Simulation summary

Ge3Sb2O9 (No. 176), H at an interstitial site by r²SCAN+rVV10 with HSE06 band edges → transition level (1+/1−) above E_v 2.72 eV, transition level (1+/1−) below E_c 1.76 eV
ordered CuGa0.5Al0.5SeS (No. 5), Si at the Ga position by r²SCAN with HSE06 band edges (remark: further charges may be stable) → transition level (1+/1−) above E_v 1.92 eV, transition level (1+/1−) below E_c 0.25 eV
Ag2MgSiTe4 (No. 121), Te vacancy by DD-RSH-CAM (remark: further charges may be stable) → double donor level (2+/1+) above E_v 0.38 eV, double donor level (2+/1+) below E_c 1.33 eV, donor level (1+/0) above E_v 0.62 eV, donor level (1+/0) below E_c 1.08 eV
AgCuCdGeSe4 (I-4), Ag on Cd's site by r²SCAN+rVV10 with HSE06 band edges → acceptor level (0/1−) above E_v 0.05 eV, acceptor level (0/1−) below E_c 0.76 eV
4H-silicon carbide (No. 186), P–vacancy defect pair (P_Si–V_Si) by r²SCAN (remark: P_Si–v_Si can rearrange into a lower defect) → acceptor level (0/1−) above E_v 1.38 eV, double acceptor level (1−/2−) above E_v 1.96 eV, triple acceptor level (2−/3−) above E_v 2.39 eV
rutile TiO2 (P42/mnm), interstitial O by DD-RSH-CAM (remark: further charges may be stable) → transition level (0/2−) above E_v 2.45 eV, transition level (0/2−) below E_c 1.63 eV
wolframite-type zinc tungstate, Zn vacancy by HSE → triple donor level (3+/2+) above E_v 0.56 eV, triple donor level (3+/2+) below E_c 3.83 eV
lithium orthoborate (No. 14), Be at the B position by r²SCAN with HSE06 band edges (remark: further charges may be stable) → acceptor level (0/1−) above E_v 2.47 eV, acceptor level (0/1−) below E_c 4.80 eV
ordered Hf0.5Zr0.5O2 (No. 7), Ga–Mg defect pair (Ga_Hf–Mg_Hf), alloy with ordered site occupancy by HSE (remark: the host may rearrange around Ga_Hf–Mg_Hf(+1); the host may rearrange around Ga_Hf–Mg_Hf(0)) → donor level (1+/0) above E_v 0.76 eV, donor level (1+/0) below E_c 4.83 eV
a-Ta28.57O71.43 (at.%), La at the Ta position, ⟨…⟩ over sites by HSE (remark: this method failed its lab check; a learned potential made the glass) → acceptor level (0/1−) above E_v 2.41 eV, acceptor level (0/1−) below E_c 2.47 eV, double acceptor level (1−/2−) above E_v 1.44 eV, double acceptor level (1−/2−) below E_c 3.44 eV, transition level (0/2−) above E_v 1.93 eV, transition level (0/2−) below E_c 2.96 eV
tetragonal potassium bifluoride, interstitial H by r²SCAN with HSE06 band edges → transition level (1+/1−) above E_v 6.05 eV, transition level (1+/1−) below E_c 3.35 eV
Sr2ZnPdO5 (No. 36), H at an interstitial site by HSE → donor level (1+/0) above E_v 1.20 eV, donor level (1+/0) below E_c 0.72 eV, acceptor level (0/1−) above E_v 1.23 eV, acceptor level (0/1−) below E_c 0.69 eV
rutile magnesium fluoride (No. 136), Sc at the Mg position by HSE → donor level (1+/0) above E_v 7.71 eV, donor level (1+/0) below E_c 1.76 eV
wurtzstannite CZTS, N at the S position, on the 2a site, fractional coordinates 0, 0.67, 0.38 by r²SCAN with HSE06 band edges (remark: further charges may be stable) → acceptor level (0/1−) above E_v 0.47 eV, acceptor level (0/1−) below E_c 0.75 eV
Li2Pt(IO3)6 (No. 143), Pt vacancy by r²SCAN with HSE06 band edges → transition level (3+/0) above E_v 0.64 eV, transition level (3+/0) below E_c 2.90 eV, acceptor level (0/1−) above E_v 1.41 eV, acceptor level (0/1−) below E_c 2.13 eV
a-Al40O60 (at.%), Pd at the Al position, ⟨…⟩ over sites by r²SCAN (remark: the same calculation in HSE06 failed its lab check; a learned potential made the glass) → donor level (1+/0) above E_v 0.52 eV, acceptor level (0/1−) above E_v 1.55 eV, double acceptor level (1−/2−) above E_v 2.80 eV, triple acceptor level (2−/3−) above E_v 3.60 eV, transition level (1−/3−) above E_v 3.20 eV
ZrS3 (P21/m), P on S's site, site 2e at 0.03 0.25 0.83 by DD-RSH-CAM → acceptor level (0/1−) above E_v 1.46 eV, acceptor level (0/1−) below E_c 0.77 eV
CaAl2Si2-type BaCd2As2 (P-3m1), Cd on As's site by DD-RSH-CAM (remark: further charges may be stable) → triple donor level (3+/2+) above E_v 0.13 eV, triple donor level (3+/2+) below E_c 0.91 eV, double donor level (2+/1+) above E_v 0.38 eV, double donor level (2+/1+) below E_c 0.66 eV, donor level (1+/0) above E_v 0.54 eV, donor level (1+/0) below E_c 0.49 eV
P2TeS6 (No. 146), Cl at the S position, 9b site (-0.01, 0.31, 0.97) by DD-RSH-CAM → donor level (1+/0) above E_v 1.26 eV, donor level (1+/0) below E_c 0.95 eV, acceptor level (0/1−) above E_v 1.44 eV, acceptor level (0/1−) below E_c 0.77 eV
chalcopyrite ZnSiSb2, Fe at the Zn position by HSE → acceptor level (0/1−) above E_v 0.80 eV, acceptor level (0/1−) below E_c 0.37 eV
zinc-blende SiGe (F-43m), Sb on Si's site next to a vacancy of Ge, an ordered alloy by HSE (remark: Sb_Si–v_Ge(0) can rearrange into a lower defect; Sb_Si–v_Ge(-1) can rearrange into a lower defect; Sb_Si–v_Ge can rearrange into a lower defect) → acceptor level (0/1−) above E_v 0.31 eV, acceptor level (0/1−) below E_c 0.79 eV
beta-silicon nitride, Cd at the Si position by HSE (remark: further charges may be stable) → acceptor level (0/1−) above E_v 0.78 eV, acceptor level (0/1−) below E_c 4.99 eV, double acceptor level (1−/2−) above E_v 1.48 eV, double acceptor level (1−/2−) below E_c 4.29 eV
MgGe2O5 (P-1), Mg vacancy by HSE → double acceptor level (1−/2−) above E_v 1.59 eV, double acceptor level (1−/2−) below E_c 3.07 eV
Sr4Nb2O9 (P63/m), W on Nb's site by DD-RSH-CAM → donor level (1+/0) above E_v 5.06 eV, donor level (1+/0) below E_c 2.07 eV, acceptor level (0/1−) above E_v 5.54 eV, acceptor level (0/1−) below E_c 1.59 eV